Calculated properties

tetragonal Ni-Ag-Zn compound NiAg$_2$Zn$_3$ [P4/mmm]; r2SCAN meta-GGA; cell volume (6 atoms) 85.30 Å³
monoclinic CaO$_5$SiTi [C2/c]; HSE06 hybrid DFT; cell volume 368.3 Å³; number of formula units Z 4; volume per atom 11.51 Å³